Computed values

| Crystal | Symmetry | Theory | Result |
|---|---|---|---|
| LuSeCl | #11 | r²SCAN | magnetic moment per formula unit 0.00 μB |
| NaInAl₂Te₄ | #97 | r2SCAN+rVV10 | total magnetic moment per formula unit 0.00 μB |